cubic Ra2CaMoO6 (space group Fm-3m, No. 225) by DFT-HSE06 => net moment 0.00 μB/atom
cubic CaCl2 (space group Fm-3m, No. 225) by GW (G0W0 from PBE) => calculated band gap 7.47 eV; vs expt.: CaCl2 (Pnnm): band gap 10.5 eV (single crystal, XPS and quantum yield)
Ge3Si5 (space group P3m1) by HSE06@PBE => calculated widest gap near the Fermi level 0.948 eV, calculated gap between filled and empty levels 0.948 eV
Li2RhCdIn (space group R3m) by r2SCAN+rVV10 => density 6.90 g/cm³, energy above competing phases 28 meV/atom, cohesive energy 2.94 eV/atom, states at Fermi level 0.33 per eV per atom
K3NaCl4 (space group Pm-3m) by DFT-PBEsol => shear modulus (Hill average) 10.86 GPa, Young's modulus (Hill average) 27.64 GPa, highest zone-centre vibration of the computed cell 173.8 cm⁻¹, energy of mixing from NaCl and KCl in the Fm-3m structure 27.94 meV/atom, Poisson's ratio (Hill average) 0.272, longitudinal speed of sound in a polycrystal 4.108 km/s
rhombohedral TlPd2Se3 (space group R-3m, No. 166) by r2SCAN+rVV10 => static permittivity 22.0
hexagonal LiAlSn (space group P63mc, No. 186) by DFT-r2SCAN => calculated band gap 0.00 eV
tetragonal Rh3Sn (space group I4/mmm, No. 139) by DFT-r2SCAN => largest atomic moment 0.45 μB, magnetisation 0.17 T, size of the spin polarisation at Fermi level 52 %, lead of parallel spins over the best other order 7 meV per magnetic atom